Simulation summary

With r2SCAN meta-GGA, we obtain for monoclinic SrMg$_{3}$SnN$_{4}$ (space group Cm, monoclinic) a shear modulus of 54.8 GPa, an elastic modulus of 140 GPa, a lateral contraction ratio ν of 0.28, a ρ of 4.38 g cm⁻³, a bulk modulus of 106 GPa and a universal anisotropy index (5G_V/G$_{R}$ + K$_{V}$/K$_{R}$ − 6) of 0.60.
Calculations on trigonal TiFeOs$_{2}$Al$_{2}$ (space group P$\bar{3}$m1, trigonal) with r2SCAN meta-GGA yield a shear modulus of 96 GPa and an elastic modulus of 249 GPa.
Calculations on tetragonal ZrSiSe (space group P4/nmm, tetragonal) with r2SCAN meta-GGA yield a shear modulus of 58 GPa and an elastic modulus of 141 GPa.
With r2SCAN meta-GGA, we obtain for MnRuPtZn (space group F-43m) a shear modulus of 90.8 GPa, an elastic modulus of 236 GPa, a lateral contraction ratio ν of 0.30, a ρ of 12.5 g cm⁻³, a bulk modulus of 198 GPa and a universal anisotropy index (5G_V/G$_{R}$ + K$_{V}$/K$_{R}$ − 6) of 1.2.
With r2SCAN+rVV10, we obtain for monoclinic Ba$_{2}$Al$_{2}$As$_{3}$ (space group C2/m, monoclinic) a shear modulus of 19.8 GPa, an elastic modulus of 51.4 GPa, a lateral contraction ratio ν of 0.30, a ρ of 4.75 g cm⁻³, a bulk modulus of 43.2 GPa and a universal anisotropy index (5G_V/G$_{R}$ + K$_{V}$/K$_{R}$ − 6) of 1.2.
With r2SCAN meta-GGA, we obtain for monoclinic CsK(H$_{6}$TeO$_{6}$)(SO$_{4}$) (space group P2$_{1}$/c, monoclinic) a shear modulus of 11.9 GPa, an elastic modulus of 31.5 GPa, a lateral contraction ratio ν of 0.32, a ρ of 3.28 g cm⁻³, a bulk modulus of 28.5 GPa and a universal anisotropy index (5G_V/G$_{R}$ + K$_{V}$/K$_{R}$ − 6) of 1.1.
With r2SCAN+rVV10, we obtain for cubic SrNb$_{2}$O$_{6}$ (space group Fm$\bar{3}$m, cubic) a shear modulus of 115 GPa and an elastic modulus of 292 GPa.
With r2SCAN meta-GGA, we obtain for monoclinic Sr$_{2}$PtIrO$_{6}$ (space group C2/m, monoclinic) a shear modulus of 44.9 GPa, an elastic modulus of 121 GPa, a lateral contraction ratio ν of 0.35, a ρ of 8.05 g cm⁻³, a bulk modulus of 126 GPa and a universal anisotropy index (5G_V/G$_{R}$ + K$_{V}$/K$_{R}$ − 6) of 2.7.
Calculations on orthorhombic SrSc$_{2}$S$_{4}$ (space group Pnma, orthorhombic) with r2SCAN meta-GGA yield a shear modulus of 43.1 GPa, an elastic modulus of 108 GPa, a lateral contraction ratio ν of 0.26, a ρ of 3.34 g cm⁻³, a bulk modulus of 74.9 GPa and a universal anisotropy index (5G_V/G$_{R}$ + K$_{V}$/K$_{R}$ − 6) of 0.09.
With r2SCAN meta-GGA, we obtain for orthorhombic IrSi a shear modulus of 95 GPa and an elastic modulus of 251 GPa.
Calculations on tetragonal Cs$_{3}$MgH$_{5}$ (space group I4/mcm, tetragonal) with r2SCAN meta-GGA yield a shear modulus of 8.5 GPa, an elastic modulus of 20.8 GPa, a lateral contraction ratio ν of 0.22, a ρ of 3.21 g cm⁻³, a bulk modulus of 12.2 GPa and a universal anisotropy index (5G_V/G$_{R}$ + K$_{V}$/K$_{R}$ − 6) of 0.15.
Calculations on rhombohedral Ca$_{3}$NbO$_{6}$ (space group R$\bar{3}$, rhombohedral) with r2SCAN meta-GGA yield a shear modulus of 38.1 GPa, an elastic modulus of 102 GPa, a lateral contraction ratio ν of 0.34, a ρ of 3.58 g cm⁻³, a bulk modulus of 109 GPa and a universal anisotropy index (5G_V/G$_{R}$ + K$_{V}$/K$_{R}$ − 6) of 0.27.